Simulation summary

* RbSn3Sb3 (space group Pnma), temperature: 900, bands: hse06, doping: 19: Boltzmann transport with scattering in proportion to the density of states (r²SCAN's bands fitted to HSE06's, with spin-orbit coupling) S (n_e = 10¹⁹ cm⁻³, T = 900 K, τ⁻¹ ∝ DOS) -361 μV K⁻¹, S (p = 10¹⁹ cm⁻³, T = 900 K, 1/τ ∝ DOS) 372 μV K⁻¹